We ran r2SCAN+rVV10 on C16H12Cl4N2O2 in C2/c and found that its magnitude of the N quadrupole coupling constant is 1.66 MHz and its frequency of the uppermost N NQR line is 1.64 MHz.

When Cs2Rb2V2O7 in #12 is calculated with DFT (r2SCAN), the magnitude of the V quadrupole coupling constant is 5.05 MHz and the frequency of the uppermost V NQR line is 1.07 MHz.

We ran DFT (r2SCAN) on HfNbCu2Si4 in #99 and found that its magnitude of the Nb quadrupole coupling constant is 22.1 MHz, its frequency of the uppermost Nb NQR line is 3.69 MHz, its electric field gradient (EFG) Vzz at copper nuclei is 1.48 ×10²¹ V/m², its ηQ(Cu) is 0.12, its magnitude of the Cu quadrupole coupling constant is 7.87 MHz and its frequency of the uppermost Cu NQR line is 3.94 MHz.

When Ca2MgPN in P4/mmm is calculated with DFT (r2SCAN), the magnitude of the Mg quadrupole coupling constant is 30.1 MHz, the frequency of the uppermost Mg NQR line is 9.02 MHz, the electric field gradient (EFG) Vzz at phosphorus nuclei is -4.89 ×10²¹ V/m², the ηQ(P) is 0.00, the electric field gradient (EFG) Vzz at nitrogen nuclei is 3.57 ×10²¹ V/m² and the ηQ(N) is 0.00.

When Sr2Cu2US5 in #12 is calculated with DFT (r2SCAN), the magnitude of the Cu quadrupole coupling constant is 11.8 MHz and the frequency of the uppermost Cu NQR line is 6.09 MHz.

When Mg2NiRh5B2 in #127 is calculated with DFT (r2SCAN), the magnitude of the Ni quadrupole coupling constant is 7.41 MHz, the frequency of the uppermost Ni NQR line is 3.71 MHz, the electric field gradient (EFG) Vzz at boron nuclei is 0.37 ×10²¹ V/m², the ηQ(B) is 0.30, the magnitude of the B quadrupole coupling constant is 0.363 MHz and the frequency of the uppermost B NQR line is 0.184 MHz.

We ran r2SCAN+rVV10 on C11H11IN4O in #2 and found that its magnitude of the I quadrupole coupling constant is 68.5 MHz and its frequency of the uppermost I NQR line is 20.3 MHz.

When Mn2GaCr3Se8 in #166 is calculated with DFT (r2SCAN), the magnitude of the Ga quadrupole coupling constant is 1.05 MHz, the frequency of the uppermost Ga NQR line is 0.524 MHz, the electric field gradient (EFG) Vzz at chromium nuclei is -1.03 ×10²¹ V/m², the ηQ(Cr) is 0.55, the magnitude of the Cr quadrupole coupling constant is 3.75 MHz and the frequency of the uppermost Cr NQR line is 1.97 MHz.

When C8H20ClCrNO3 in #5 is calculated with r2SCAN+rVV10, the magnitude of the Cl quadrupole coupling constant is 29.6 MHz and the frequency of the uppermost Cl NQR line is 14.8 MHz.

We ran DFT (r2SCAN) on Sr2Pt4GeAs3 in #115 and found that its magnitude of the Ge quadrupole coupling constant is 41.7 MHz and its frequency of the uppermost Ge NQR line is 6.95 MHz.

We ran DFT (r2SCAN) on Zr2MnFe in #123 and found that its magnitude of the Mn quadrupole coupling constant is 0.743 MHz, its frequency of the uppermost Mn NQR line is 0.223 MHz, its electric field gradient (EFG) Vzz at iron nuclei is -1.35 ×10²¹ V/m² and its ηQ(Fe) is 0.00.

When BaMgInGa2 in #119 is calculated with DFT (r2SCAN), the magnitude of the Mg quadrupole coupling constant is 5.71 MHz, the frequency of the uppermost Mg NQR line is 1.71 MHz, the electric field gradient (EFG) Vzz at indium nuclei is -4.67 ×10²¹ V/m², the ηQ(In) is 0.00, the magnitude of the In quadrupole coupling constant is 87.3 MHz and the frequency of the uppermost In NQR line is 14.5 MHz.

When LaRu2Sb2 in #139 is calculated with DFT (r2SCAN), the magnitude of the Ru quadrupole coupling constant is 23.7 MHz, the frequency of the uppermost Ru NQR line is 7.11 MHz, the electric field gradient (EFG) Vzz at antimony nuclei is 16.2 ×10²¹ V/m², the ηQ(Sb) is 0.00, the magnitude of the Sb quadrupole coupling constant is 213 MHz and the frequency of the uppermost Sb NQR line is 63.9 MHz.

When EuCuSeF in #129 is calculated with DFT (r2SCAN), the magnitude of the Cu quadrupole coupling constant is 0.561 MHz, the frequency of the uppermost Cu NQR line is 0.281 MHz, the electric field gradient (EFG) Vzz at selenium nuclei is 1.23 ×10²¹ V/m², the ηQ(Se) is 0.00, the electric field gradient (EFG) Vzz at fluorine nuclei is 1.02 ×10²¹ V/m² and the ηQ(F) is 0.00.

When Sr2Pd3Bi2 in C2/m is calculated with r2SCAN+rVV10, the magnitude of the Bi quadrupole coupling constant is 444 MHz and the frequency of the uppermost Bi NQR line is 71.7 MHz.

We ran DFT (r2SCAN) on SrNiZrS3 in #63 and found that its magnitude of the Ni quadrupole coupling constant is 6.07 MHz, its frequency of the uppermost Ni NQR line is 3.42 MHz, its electric field gradient (EFG) Vzz at zirconium nuclei is -3.56 ×10²¹ V/m², its ηQ(Zr) is 0.60, its magnitude of the Zr quadrupole coupling constant is 15.2 MHz and its frequency of the uppermost Zr NQR line is 4.29 MHz.

We ran DFT (r2SCAN) on Cu2HgS in I-42d and found that its magnitude of the S quadrupole coupling constant is 4.51 MHz and its frequency of the uppermost S NQR line is 2.25 MHz.

When CaPd2B in P6222 is calculated with DFT (r2SCAN), the magnitude of the Pd quadrupole coupling constant is 112 MHz, the frequency of the uppermost Pd NQR line is 30.3 MHz, the electric field gradient (EFG) Vzz at boron nuclei is -0.94 ×10²¹ V/m², the ηQ(B) is 0.81, the magnitude of the B quadrupole coupling constant is 0.920 MHz and the frequency of the uppermost B NQR line is 0.508 MHz.

When BaMoF7 in #14 is calculated with r2SCAN+U, the magnitude of the Mo quadrupole coupling constant is 7.73 MHz and the frequency of the uppermost Mo NQR line is 2.27 MHz.

When AlCrRhO6 in #102 is calculated with DFT (r2SCAN), the magnitude of the Cr quadrupole coupling constant is 22.0 MHz, the frequency of the uppermost Cr NQR line is 12.3 MHz, the electric field gradient (EFG) Vzz at rhodium nuclei is 11.8 ×10²¹ V/m² and the ηQ(Rh) is 0.14.

When Hf6As2S in #12 is calculated with DFT (r2SCAN), the magnitude of the S quadrupole coupling constant is 2.26 MHz and the frequency of the uppermost S NQR line is 1.25 MHz.

When K2Sc2HfSe6 in #12 is calculated with r2SCAN+rVV10, the magnitude of the Sc quadrupole coupling constant is 1.32 MHz, the frequency of the uppermost Sc NQR line is 0.273 MHz, the electric field gradient (EFG) Vzz at hafnium nuclei is 1.35 ×10²¹ V/m², the ηQ(Hf) is 0.81, the magnitude of the Hf quadrupole coupling constant is 110 MHz and the frequency of the uppermost Hf NQR line is 22.0 MHz.

When Sr2MgAs2 in Ibam is calculated with r2SCAN+rVV10, the magnitude of the Mg quadrupole coupling constant is 2.35 MHz, the frequency of the uppermost Mg NQR line is 0.701 MHz, the electric field gradient (EFG) Vzz at arsenic nuclei is 3.41 ×10²¹ V/m², the ηQ(As) is 0.82, the magnitude of the As quadrupole coupling constant is 25.7 MHz and the frequency of the uppermost As NQR line is 14.2 MHz.

When Rh2FeGa in #123 is calculated with DFT (r2SCAN), the magnitude of the Ga quadrupole coupling constant is 8.90 MHz and the frequency of the uppermost Ga NQR line is 4.45 MHz.

When SrAuZn2Al in #107 is calculated with DFT (r2SCAN), the magnitude of the Zn quadrupole coupling constant is 3.80 MHz, the frequency of the uppermost Zn NQR line is 1.14 MHz, the electric field gradient (EFG) Vzz at aluminum nuclei is 0.20 ×10²¹ V/m², the ηQ(Al) is 0.00, the magnitude of the Al quadrupole coupling constant is 0.724 MHz and the frequency of the uppermost Al NQR line is 0.217 MHz.

We ran r2SCAN+rVV10 on KCe2CuSe4 in Cmcm and found that its magnitude of the Cu quadrupole coupling constant is 9.61 MHz and its frequency of the uppermost Cu NQR line is 5.52 MHz.

We ran DFT (r2SCAN) on Na3Ca2ZrO6 in #12 and found that its magnitude of the Zr quadrupole coupling constant is 15.1 MHz and its frequency of the uppermost Zr NQR line is 4.48 MHz.

When Fe(SeO4)Cl in #129 is calculated with r2SCAN+U, the magnitude of the Cl quadrupole coupling constant is 35.3 MHz, the frequency of the uppermost Cl NQR line is 17.7 MHz, the electric field gradient (EFG) Vzz at oxygen nuclei is 18.0 ×10²¹ V/m², the ηQ(O) is 0.18, the magnitude of the O quadrupole coupling constant is 11.1 MHz and the frequency of the uppermost O NQR line is 3.32 MHz.

When CuZnGa3 in #2 is calculated with DFT (r2SCAN), the magnitude of the Zn quadrupole coupling constant is 11.8 MHz and the frequency of the uppermost Zn NQR line is 3.45 MHz.

We ran DFT (r2SCAN) on Ti5As2S in #55 and found that its magnitude of the S quadrupole coupling constant is 3.62 MHz and its frequency of the uppermost S NQR line is 1.85 MHz.

We ran r2SCAN+U on ZrV(PO4)2 in C2/m and found that its magnitude of the V quadrupole coupling constant is 8.04 MHz, its frequency of the uppermost V NQR line is 1.72 MHz, its electric field gradient (EFG) Vzz at phosphorus nuclei is -3.54 ×10²¹ V/m² and its ηQ(P) is 0.01.

When Na2GaCrO4 in #10 is calculated with r2SCAN+U, the magnitude of the Cr quadrupole coupling constant is 3.31 MHz and the frequency of the uppermost Cr NQR line is 1.71 MHz.